Computed values

crystal, symmetry, case, theory, remark, result
NdPrSb, I4/mmm, -, "r2SCAN, for the best-conducting or the mean polarisation", above a zero of ε1 at 1.31 eV that is too damped to count, ħω_p of the lowest plasmon (most conductive polarisation or polarisation average) 13.75 eV
GaO2Y, P31m, -, r²SCAN, -, calculated bandgap 0.00 eV
CaTi2WO8, C2/m, -, r²SCAN, -, energy above the hull (EAH) 121 meV/atom; cohesive energy Ec 6.49 eV per atom; density ρ 5.14 g cm⁻³; ΔHf (incl. SOC) -2.975 eV per atom
Mg2In2Se5, R3m, -, r2SCAN+rVV10, -, bulk modulus K 44 GPa
amorphous In37.6Ge2O60.4, -, -, r²SCAN, a learned potential made the glass, static dielectric constant ε0 15.626
(010)-oriented BiZr surface, Cmcm, "top layer Bi, then 2 Bi", r²SCAN, -, E_vac − EF 4.33 eV
Ti4Pt4GeSi3, I-42m, -, r2SCAN50, -, "calculated direct gap Eg,dir 3.701 eV"
IrMgPt2, Cmmm, -, r²SCAN, -, unscreened Drude plasma frequency ħω_p 7.26 eV; lowest principal unscreened plasma frequency 6.40 eV; localized surface plasmon resonance quality factor −ε1/ε2 at 633 nm 0.57; total solar absorptance of an opaque surface 27 %; visible light transmission (VLT) through a 10 nm film 20 %; width of the hyperbolic frequency range 0.00 eV
FSeTe, P-1, -, r2SCAN+rVV10, -, elastic tensor component C44 9.4 GPa; elastic tensor component C55 10.7 GPa; elastic tensor component C66 25.0 GPa; elastic tensor component C14 -4.2 GPa; elastic tensor component C15 -2.2 GPa; elastic tensor component C16 -7.3 GPa
Bi3O2S3, I4/mmm, -, G0W0 with spin-orbit coupling, -, calculated bandgap 0.55 eV
Cl7Rb3U, Cm, -, r2SCAN+U shifted to the HSE06 gap, -, a-axis refractive index at 589 nm 1.63; index of refraction at 589 nm for light polarized perpendicular to the ab-plane 1.66; nb(589 nm) 1.66
BCo2, I4/mcm, "phosphorus replacing boron, x_P = 25%", GGA-PBEsol, -, DOS near EF (about ±0.4 eV) 1.058 states/eV per atom; spin polarization ratio near the Fermi energy -42.58 %; M_tot per cell 6.212 μB; maximum site-projected spin moment 0.821 μB